DFT results

Formula; Space group; System; Method; Remark; Result
Al3 Ge2 O14 Sb1 Sr3; P321, #150; W_{Sb} center; r²SCAN with HSE06 band edges; -; trap level E_t − E_v (1-/0) 5.09 eV
Bi3 Ga5 O12; Ia-3d, #230; N_{O} center; r²SCAN with HSE06 band edges; -; "trap level E_t − E_v (1-/0) 1.07 eV; trap depth E_c − E_t (1-/0) 3.34 eV"
Mg2 N3 Ta1; C2/m, #12; V_{N} center, site 8j at 0.25 0.17 0.27; DD-RSH-CAM; further charges may be stable; "trap level E_t − E_v (2+/3+) 1.34 eV; trap depth E_c − E_t (2+/3+) 1.06 eV; trap level E_t − E_v (1+/2+) 1.81 eV; trap depth E_c − E_t (1+/2+) 0.59 eV; trap level E_t − E_v (0/1+) 2.39 eV; trap depth E_c − E_t (0/1+) 0.00 eV"
polar orthorhombic HfO2; Pca21, #29; Si_{Hf}–V_{Hf} pair; PBE0; "the host may rearrange around Si_Hf–v_Hf(0); the host may rearrange around Si_Hf–v_Hf(-2)"; trap level E_t − E_v (2-/0) 2.15 eV